{"formula": "In₄Ga₂P₃Bi₃", "sg": "Pmm2, No. 25", "xc": "PBEsol", "volume of the conventional unit cell [Å³]": 349.7, "number of atoms in the cell": 12, "volume per atom [Å³]": 29.14}